With r2SCAN+rVV10, we obtain for amorphous Al82Si12Hf6 oxynitride with 50% N (remark: a learned potential made the glass) a vibrational entropy at 300 K of 1.53 k_B per atom and a ZPVE of 93.4 meV/atom.